Computed values

With r2SCAN, we obtain for Pr<sub>2</sub>Nb<sub>2</sub>O<sub>7</sub>Cl<sub>2</sub> (space group C2/m, monoclinic) a volume of the unit cell of 387.9 Å³ and a number of formula units Z of 2. With r2SCAN, we obtain for ZrSi2 (space group P42/nmc) a volume of the unit cell (24 atoms) of 402.2 Å³. With r2SCAN, we obtain for NbCoSi (space group P-62m, hexagonal) a volume of the conventional unit cell (Z = 3) of 120.2 Å³. With r2SCAN+D3(BJ), we obtain for C<sub>9</sub>H<sub>5</sub>N (space group P-1, triclinic) a unit-cell volume (30 atoms) of 324.9 Å³. With r2SCAN+rVV10, we obtain for Ba<sub>3</sub>Sb<sub>2</sub>O<sub>8</sub> (space group R-3m, rhombohedral) a volume of the unit cell (hexagonal axes) of 672.4 Å³ and a number of formula units Z of 3. Calculations on Ir<sub>2</sub>NiSi<sub>6</sub> (space group Immm, orthorhombic) with LDA yield a volume of the conventional unit cell (Z = 2) of 258.3 Å³. Calculations on CuZnTi2O6 (space group R3) with PBE yield a cell volume (hexagonal axes) of 316.7 Å³, a number of atoms in the cell of 30 and a volume per atom of 10.56 Å³. Calculations on FrKNaSb (space group P-3m1) with r2SCAN yield a volume of the conventional unit cell of 348.7 Å³ and a number of atoms in the cell of 8. With r2SCAN+D3(BJ), we obtain for stannic fluoride (SnF<sub>4</sub>) (space group C2/c, monoclinic) a volume of the unit cell (20 atoms) of 229.5 Å³ and a volume per atom of 11.48 Å³. Calculations on shandite-type Pd<sub>3</sub>Tl<sub>2</sub>S<sub>2</sub> with r2SCAN yield a volume of the unit cell (hexagonal axes) of 424.7 Å³ and a number of atoms in the cell of 21. Calculations on TiTaGe2Si2 (space group F222) with optB88-vdW yield a unit cell volume of 378.3 Å³, a number of atoms in the cell of 24 and a volume per atom of 15.76 Å³. Calculations on In<sub>2</sub>AlTe<sub>4</sub> (space group I-42m, tetragonal) with r2SCAN-L (remark: doubtful: it relaxed to a cell whose proportions differ from the given one's by over 8%) yield a volume of the unit cell of 513.9 Å³ and a number of formula units Z of 2. Calculations on hexagonal close-packed elemental magnesium with revTPSS yield a volume of the conventional unit cell of 45.28 Å³ and a number of atoms in the cell of 2. Calculations on CoGeNS<sub>2</sub> (space group Pnma, orthorhombic) with r2SCAN+rVV10 yield a cell volume of 296.4 Å³, a number of formula units Z of 4 and a volume per atom of 14.82 Å³. Calculations on tetragonal silicon(IV) sulfide with PET-OMat-S+D3(BJ) (machine-learned potential) yield a unit cell volume (Z = 4) of 256.1 Å³. With r2SCAN, we obtain for CdSnTe2 (space group R-3m) a conventional cell volume (hexagonal axes) of 362.2 Å³ and a number of atoms in the cell of 12. Calculations on BaInSnH (space group P3m1, trigonal) with PET-OMAD-S (machine-learned potential) yield a unit cell volume of 102.4 Å³, a number of formula units Z of 1 and a volume per atom of 25.60 Å³. Calculations on NbW (space group P4/nmm, tetragonal) with PET-OMat-S (machine-learned potential) yield a conventional cell volume of 68.51 Å³, a number of formula units Z of 2 and a volume per atom of 17.13 Å³. With PBEsol, we obtain for ScZr<sub>4</sub>In (space group Cmmm, orthorhombic) a conventional cell volume (Z = 2) of 264.2 Å³ and a volume per atom of 22.01 Å³. With HSE12s, we obtain for YAuCu (space group I4mm, tetragonal) a cell volume V of 118.3 Å³ and a number of formula units Z of 2. With PBEsol, we obtain for MnHgS2 (space group P3m1) a unit cell volume of 279.1 Å³ and a number of atoms in the cell of 12. With optPBE-vdW, we obtain for Cd3S2Te (space group P-3m1) a unit cell volume (Z = 2) of 284.2 Å³. Calculations on ScAl<sub>3</sub>Si<sub>2</sub>O<sub>10</sub> (space group Pnn2, orthorhombic) with PBEsol yield a unit cell volume (Z = 2) of 364.9 Å³ and a volume per atom of 11.40 Å³. With PBEsol, we obtain for TmAu<sub>2</sub> (space group I4/mmm, tetragonal) a cell volume (Z = 2) of 116.9 Å³ and a volume per atom of 19.49 Å³. With LDA, we obtain for KLiS (space group P4/nmm, tetragonal) a cell volume V of 119.4 Å³ and a number of atoms in the cell of 6. Calculations on AlB<sub>5</sub>N<sub>6</sub> (space group P-6m2, hexagonal) with PBE+D3(BJ) yield a cell volume (12 atoms) of 122.3 Å³. Calculations on α-quartz silicon(IV) oxide (space group P3<sub>2</sub>21, trigonal) with LDA yield a unit cell volume of 109.8 Å³, a number of formula units Z of 3 and a volume per atom of 12.20 Å³. Calculations on monoclinic Pt<sub>3</sub>Si with r2SCAN yield a unit cell volume (16 atoms) of 238.2 Å³. With PBE, we obtain for La1 N5 Sc1 Ta2 (space group Cmcm, no. 63) a unit cell volume of 447.1 Å³ and a number of atoms in the cell of 36. Calculations on Mg<sub>3</sub>MnSn<sub>2</sub>Br<sub>18</sub> (space group P-1, triclinic) with PBEsol (remark: doubtful: it relaxed to a cell whose proportions differ from the given one's by over 8%) yield a cell volume (24 atoms) of 649.3 Å³. Calculations on RbZnCO<sub>3</sub>F (space group P-6m2, hexagonal) with SevenNet-0 (machine-learned potential) yield a unit-cell volume of 96.58 Å³, a number of formula units Z of 1 and a volume per atom of 13.80 Å³. Calculations on LiNa<sub>2</sub>VSe<sub>4</sub> (space group I-42m, tetragonal) with PET-OMat-S+D3(BJ) (machine-learned potential) yield a volume of the unit cell (16 atoms) of 383.8 Å³.